DFT results

r2SCAN+rVV10 run on rhombohedral Ag4Sb3Se8 (R-3m, No. 166) finished: conventional cell volume (hexagonal axes, Z = 3) = 1128 Å³
GFN1-xTB (tight binding) run on rhombohedral InGa2SbN4 (R3m, No. 160) finished: conventional cell volume (hexagonal axes, 24 atoms) = 346.4 Å³, volume per atom = 14.43 Å³
PET-OMat-S (machine-learned potential) run on orthorhombic LiMg2O4 (Imma, No. 74) finished: conventional cell volume = 281.9 Å³, number of formula units Z = 4
DFT-PBE run on monoclinic Ni3CdGe4O8 (Pm, No. 6) (remark: not the ground state) finished: conventional cell volume (16 atoms) = 228.7 Å³
DFT-PBEsol run on trigonal In3Ga2BAs6 (P3m1, No. 156) finished: conventional cell volume = 287.1 Å³, number of formula units Z = 1, volume per atom = 23.92 Å³
DFT (r2SCAN) run on rhombohedral Y2VRh3 (R-3m, No. 166) finished: conventional cell volume (hexagonal axes, 18 atoms) = 318.2 Å³, volume per atom = 17.68 Å³
TPSS run on tetragonal TiNbSi2As2 (P4mm, No. 99) finished: conventional cell volume (Z = 1) = 95.19 Å³
r2SCAN+U run on monoclinic trititanium pentoxide (C2/m, No. 12) finished: conventional cell volume = 360.0 Å³, number of formula units Z = 4
AM05 run on monoclinic Sr2InTaO6 (C2/m, No. 12) finished: conventional cell volume = 268.7 Å³, number of formula units Z = 2
DFT (r2SCAN) run on perovskite potassium magnesium fluoride finished: conventional cell volume = 63.10 Å³, number of atoms in the cell = 5, volume per atom = 12.62 Å³
DFT (LDA) run on Ga6Se5S (P3m1) finished: conventional cell volume = 275.8 Å³, number of formula units Z = 1, volume per atom = 22.99 Å³
DFT-PBE run on cubic FeRhNi2 (Fm-3m, No. 225) (remark: doubtful: a missing or small moment may come from starting with too little spin, or none) finished: conventional cell volume (16 atoms) = 187.2 Å³, volume per atom = 11.70 Å³